Calculated properties

Formula	Space group	Theory	Remark	Result
VNa2Cs3F9	C2/m	r2SCAN+U	-	net magnetic moment 1.00 μB per formula unit
RuTiP2	P2_1/m	r2SCAN+rVV10	-	total spin moment 0.00 μB per formula unit
VTaTe4	P2/m	LDA (VWN)	other calculations of this phase find no net moment	net magnetic moment 0.96 μB per formula unit
CrFeRb4O8	P2_1/m	r2SCAN+U	the magnetic order is undecided	magnetic moment 2.00 μB per formula unit
Cr2Sr2KF11	I4/mmm	r2SCAN+U	-	total magnetic moment 0.00 μB per formula unit
NaCu3S3	P-6m2	DFT-r2SCAN	the magnetic order is undecided	net moment 0.89 μB/formula unit
Zn16TiGe15As8P24	P1	r2SCANh	-	magnetic moment 0.00 μB per formula unit
PrVO3	Pm-3m	DFT-PBEsol	another spin order may be lower	magnetic moment 2.57 μB/formula unit
Ag2SeO4	Fd-3m	DFT-r2SCAN	-	magnetic moment 0.00 μB per formula unit
Cd3CuCsTe4	C222	r2SCAN+rVV10	-	magnetic moment 0.00 μB per formula unit
InGeO2N	C2/m	DFT-HSE06	-	magnetic moment 0.00 μB per formula unit
rutile NiF2	-	HSEsol	-	magnetic moment 0.00 μB per formula unit
Al2CoIr	P4/mmm	DFT-PBEsol	-	magnetic moment 0.21 μB per formula unit
Al3TiO6	R3	BLYP	another spin order may be lower	net magnetic moment per formula unit 1.00 μB
NaNbMoO6	P1	DFT-r2SCAN	-	net magnetic moment 0.00 μB per formula unit
RbHf4B2BiSe2	P6_3/mmc	r2SCAN+rVV10	-	total spin moment per formula unit 0.00 μB
Cu2Bi2YO4	I4/mmm	r2SCAN+rVV10	-	magnetic moment 0.00 μB per formula unit
Ga3GdO6	C2/m	ωB97X	another spin order may be lower	total magnetic moment 7.0 μB/formula unit
Sn2CuZnO6	R3	HSEsol	another spin order may be lower	magnetic moment per formula unit 1.0 μB
MoLiO3Cl	P2_1/m	r2SCAN+D4	-	total spin moment 0.00 μB per formula unit
CdPdF4	P21/c	DFT-r2SCAN	-	total spin moment 0.00 μB per formula unit
Nb3InBi	P4mm	r2SCAN+rVV10	the magnetic order is undecided	net moment 0.00 μB per formula unit
Mo2TaTi	Fm-3m	DFT-r2SCAN	-	net magnetic moment 0.00 μB/formula unit
W11SnLu7SbO48	P1	DFT-r2SCAN	-	total magnetic moment per formula unit 0.00 μB
TlBiS2	R3m	optB86b-vdW	-	total spin moment 0.00 μB per formula unit
CrPSe3S	C2/m	r2SCAN+rVV10	-	total spin moment 0.00 μB/formula unit
Y2Co2Ag	P4/mbm	DFT-r2SCAN	-	magnetic moment 1.89 μB/formula unit
Cr2CdC	R3m	DFT (LDA)	another spin order may be lower	net moment 0.71 μB/formula unit
La2BiN	P4/nmm	r2SCAN+rVV10	-	net moment per formula unit 0.00 μB
Al5ZnRu3	Fdd2	DFT-r2SCAN	-	total spin moment 0.00 μB/formula unit
AlMgNaF6	P312	DFT-r2SCAN	-	net magnetic moment 0.00 μB/formula unit
UCaSi4	Pmma	EV93	not the ground state	magnetic moment 1.90 μB per formula unit